Calculated properties

Calculations on Hf$_{2}$RbBr$_{9}$ [P2/c] with r2SCAN+rVV10 and r2SCAN yield a strongest infrared line wavenumber of 221 1/cm, an integrated molar absorption coefficient of the strongest IR band of 272 km/mol, a total integrated IR intensity of 1142 km/mol and a highest infrared-active longitudinal optical mode frequency of 251 1/cm.

Calculations on V$_{2}$NbO$_{6}$ [P1] (calculated at 600 K) with r2SCAN+U yield a lattice thermal conductivity κ$_{L}$ of 4.5 W/mK, a lattice thermal conductivity κ$_{l}$ in the absence of isotopic disorder of 4.5 W/mK, a lattice thermal conductivity at a crystallite size of 100 nm of 3.6 W/mK, a lattice contribution to the thermal diffusivity of 1.3 mm²/s, a C$_{V}$ of 3.31 MJ/(m³ K) and a heat-capacity-weighted anharmonic phonon linewidth as a percentage of frequency of 3.8.

Calculations on CuPd$_{8}$Ca$_{3}$ [R3m] with r2SCAN yield a spectral reflectance R(λ) at 450 nm of 50 %, a spectral reflectance R(λ) at 550 nm of 55 %, a spectral reflectance R(λ) at 633 nm of 61 % and a spectral reflectance R(λ) at 650 nm of 61 %.

With HSE06, we obtain for neutral $\mathrm{Vac_{Te}}$ (8-fold site) in PuTe$_{2}$ [P4/nmm] (24-site supercell) (remark: doubtful) a M$_{tot}$ per cell of 39.74 Bohr magnetons.

With r2SCAN, we obtain for BaRhOF4 [Pbcm] an electronic density of states at the Fermi level N(E$_{F}$) of 0.11 per eV per atom.

Calculations on ordered NaMg$_{0.5}$Hg$_{0.5}$F$_{3}$ [R3] ([1-100] axis strained uniaxially by -1%) with LDA yield a theoretical electronic band gap of 3.14 eV.

Calculations on $\mathrm{H_{i}}$ in YPSe$_{3}$S [P-1] (Δμ at the growth limit of lowest defect ΔH$_{f}$) with r2SCAN+rVV10 with HSE06 band edges (remark: further charges may be stable) yield an E$_{form}$ (E$_{F}$ at midgap) of 1.17 eV.

With optB88-vdW, we obtain for In$_{2}$Al$_{3}$As$_{3}$Bi$_{2}$ [R3m] (with the lattice vectors of In$_{2}$Al$_{3}$As$_{3}$Sb$_{2}$) an average DOS within approximately ±0.2 eV of the Fermi level of 0.110 states/eV per atom.

Calculations on Rb2Cu2SeS [Amm2] with r2SCAN+rVV10 yield a VB1–VB2 splitting of 0.20 eV.

Calculations on NaCl-type SnAs with r2SCAN yield a DOS(E$_{F}$) (with SOC) of 0.31 per eV per atom.

With HSE06, we obtain for $\mathrm{Zn_{i}}$ in a-Ta$_{2}$O$_{5}$ (⟨…⟩ over sites) (remark: this method missed its lab check; a learned potential made the glass; only 1 of 6 sites gave a value) a vertical defect level above E$_{v}$, charge state +1 to 0 of 4.83 eV and an E$_{CBM}$ − ε$_{vert}$(+1→0) of 0.03 eV.

Calculations on rhombohedral Sb [R-3m] (+1.12% shear strain between [1-100] and [0001]) with LDA (VWN) yield an average DOS within approximately ±0.2 eV of the Fermi level of 0.071 states/eV per atom.